Calculated properties

Task: estimate the DFT (r2SCAN) result for tetragonal CuHf4In [P4/mmm].
Answer: resistivity × MFP, worst axis 28.4 ×10⁻¹⁶ Ω m²

Q: What does DFT (r2SCAN) give for CsSbTeO6 [P312]?
A: The orientationally averaged effective hole mass (harmonic average) is 2.608 m_e.

Q: What does DFT (r2SCAN) give for MgPt6Ge [P4/mmm]?
A: The NN Mg–Pt separation is 2.77 angstrom, the NN Pt–Ge separation is 2.77 angstrom and the shortest Pt–Pt distance is 2.77 angstrom.

Task: estimate the r2SCAN with HSE06 band edges result for a S atom occupying a F lattice site (SF) in tetragonal BaF6Sr2 [I4/mmm] (site 4d at 0 0.5 0.25, in the growth that favours it most) (remark: further charges may be stable).
Answer: defect formation energy at the valence band maximum (q = +3) -4.89 eV, defect formation energy at the valence band maximum (q = +2) -2.81 eV, defect formation energy at the valence band maximum (q = 0) 3.14 eV and defect formation energy at the valence band maximum (q = -1) 7.97 eV

Q: What does r2SCAN + spin-orbit coupling give for hole carriers in monoclinic Se2SrTe [Pm] (remark: The undoped crystal's own electrons and holes change the coefficient by 10 μV/K or more up to 10¹⁸ per cm³ at 600 K and up to 10¹⁹ at 900 K, and the second set's often at heavier doping and lower temperature too. Those values, of which some even have their sign reversed, hang on the gap, and on giving electrons and holes the same relaxation time. r2SCAN usually makes a gap too narrow. HSE06 gives these bands a gap of 0.78 eV)?
A: The largest ratio of power factor to scattering time at room temperature with a thermopower of at least 100 μV/K in magnitude is 4.9 ×10¹⁰ W/(m K² s).

Q: What does DFT (r2SCAN) give for RbTaF6 [R-3]?
A: The volume per atom is 16.2 Å^3/atom.

Q: What does PET-OMAD-S (machine-learned potential) give for tetragonal Ca4GeS5 [I4]?
A: The volume per atom is 22.0 Å^3/atom.

Q: What does a learned potential give for non-crystalline Ge12Sb23Se20.7Si18Te26.3?
A: The density is 4.707 g/cm3, the atomic density (N) is 30.916 atoms/nm³ and the average coordination number is 2.959.

Q: What does DFT (LDA) give for PbCuPt2O6 [Cmmm] (on the lattice of PbPdPt2O6)?
A: The largest local magnetic moment (spin contribution) is 0.000 μB.

Q: What does DFT (r2SCAN) give for a pair made of Li at an interstitial site and a S atom occupying an O lattice site (Li_i–S_O) in monoclinic HfO2 [P21/c] (remark: some electrons of S_O–Li_i(0) may be the host's own; some electrons of S_O–Li_i(-1) may be the host's own; a level of S_O–Li_i may be missing)?
A: The charge-state transition level (1−/0) referenced to the VBM is 4.49 eV.

Q: What does r2SCAN+U shifted to the HSE06 gap give for orthorhombic Fe2O7Zn3 [Cmc21]?
A: The computed E_onset − Eg is 0.07 eV, the threshold energy for direct absorption of 10 per micrometer is 1.81 eV, the linear absorption coefficient (direct transitions, 589 nm) is 37 per μm and the ideal solar cell efficiency for a 0.5 μm thick absorber with direct absorption only is 28.2 %.

Q: What does DFT (r2SCAN) give for tetragonal AlSi2Y5 [I4/mcm]?
A: The G is 40.0 GPa, the Young's modulus E is 97.8 GPa, the Poisson ratio (ν) is 0.22, the density is 4.29 g/cm3, the bulk modulus B is 58.7 GPa and the universal elastic anisotropy (AU) is 0.58.

Q: What does hybrid DFT (HSE06) give for Na3Mn2ZrSe6 [C2/m]?
A: The computed spin-resolved band gap (one channel) is 2.10 eV.

Q: What does r2SCAN+rVV10 give for orthorhombic F2Ge [P212121]?
A: The zz component of the Ge electric-field-gradient tensor in its principal axis system is -18.5 ×10²¹ V/m², the asymmetry parameter η of the Ge EFG tensor is 0.53, the unsigned quadrupole coupling constant (QCC) of Ge is 87.8 MHz and the highest pure quadrupole resonance frequency of germanium is 14.3 MHz.

Task: estimate the r2SCAN+rVV10 result for triclinic In2K8Na2OS7 [P1].
Answer: G 10 GPa and Young's modulus E 26 GPa

Task: estimate the HSE06 + spin-orbit coupling result for cubic As4GeSe8 [F-43m].
Answer: σ/τ (undoped, 600 K) 0.0033 ×10¹⁸ per Ω m s and σ/τ (undoped, 900 K) 0.095 ×10¹⁸ per Ω m s

Task: estimate the PET-OMAD-S (machine-learned potential) result for half-Heusler HfPtGe [F-43m].
Answer: lowest Γ-point phonon frequency excluding acoustic modes (imaginary reported as negative) 169.3 cm⁻¹

Task: estimate the DFT (r2SCAN) result for orthorhombic MgS4Ta2 [Imm2] (at 300 K).
Answer: median speed of heat-carrying phonons along the lowest-κ direction 3.3 km s⁻¹ and median τph (heat carriers, lowest-κ direction) 31 ps

Task: estimate the DFT (r2SCAN) result for monoclinic Nb2V2W3 [C2/m].
Answer: Nb 4d PDOS at EF (states/eV/Nb atom) 0.62, V 3d PDOS at EF (states/eV/V atom) 1.31 and W 5d PDOS at EF (states/eV/W atom) 0.54

Q: What does mBEEF give for the tetragonal ordered HgS0.5Te0.5 (110) surface [I-42d] (4.4 Å film)?
A: The surface ionization potential is 5.61 eV.

Task: estimate the DFT (r2SCAN) result for monoclinic CaEu2O6U [P21/c].
Answer: volume per atom 14.9 Å^3/atom

Q: What does r2SCAN+U+rVV10 give for tetragonal MoO5V [P4/n] (at 600 K)?
A: The median speed of heat-carrying phonons along the lowest-κ direction is 1.8 km s⁻¹ and the median τph (heat carriers, lowest-κ direction) is 1.6 ps.

Q: What does r2SCAN with hybrid band edges give for amorphous LaYO3/4H-SiC (remark: a learned potential made the glass)?
A: The hole barrier height is 2.29 eV.

Q: What does rVV10 give for triclinic C9H5N [P-1] (+3% biaxial strain in the (010) plane, other dimensions held)?
A: The computed band gap is 2.80 eV.